## La2GaN3 [C2/c]
r²SCAN results
ρ_calc: 6.92 g cm⁻³
signed distance to the hull of all other phases (positive above): -26 meV/atom
cohesive energy: 5.43 eV per atom
experimental value: La2GaN3 (phase not stated): density = 6.97 g/cm³ (167 K, calculated from X-ray cell)

## Sr8Ag2Zn [C2/m]
r²SCAN results
ρ_calc: 3.67 g cm⁻³

## Cu2Mg(PO4)2 [P21/c]
r2SCAN+U results
ρ_calc: 3.63 g cm⁻³
signed distance to the hull of all other phases (positive above): -4 meV/atom

## HfTiF7 [Amm2]
r2SCAN+U results
ρ_calc: 4.43 g cm⁻³